r²SCAN gives Pt12CrY3 (space group P4/mmm) a log moment slope with log volume of 0.62 and a hydrostatic bulk modulus of 194 GPa.

r²SCAN predicts that Ir3Ni7 (space group C2/m) has a log moment slope with log volume of 1.84 and a hydrostatic bulk modulus of 244 GPa.

r²SCAN gives Pt8Cr (space group I4/mmm) a log moment slope with log volume of 2.05 and a hydrostatic bulk modulus of 256 GPa.

r²SCAN+U predicts that MgV3O8 (space group Cm) has a log moment slope with log volume of -0.03 and a hydrostatic bulk modulus of 141 GPa.